DFT results

formula  symmetry  method  remark  alloy formation enthalpy from the P63mc parent compounds BP and BSb [meV/atom]
B3Sb2P  Cmc21  LDA  doubtful: it includes the strain energy of another functional's geometry  34.19